First-principles data

r2SCAN+rVV10 run on CsAl(NH2)4 (P4/n) finished: bulk modulus = 20 GPa
HSE06+SOC run on KAgSe (P4/nmm), holes finished: Seebeck coefficient at 600 K (doping 1e+18 per cm³) = 635 μV/K, Seebeck coefficient at 600 K (doping 1e+19 per cm³) = 438 μV/K, Seebeck coefficient at 600 K (doping 1e+20 per cm³) = 248 μV/K, Seebeck coefficient at 600 K (doping 1e+21 per cm³) = 104 μV/K
r2SCAN+rVV10 with HSE06 band edges run on yttrium niobate (010)/yttrium tantalate (010) heterojunction finished: valence offset (film less substrate) = -0.0184 eV, conduction offset (film less substrate) = -0.467 eV
r2SCAN+SOC run on Cs2PSe5 (P-1) finished: undoped Seebeck coefficient with scattering by density of states (900 K) = -781 μV/K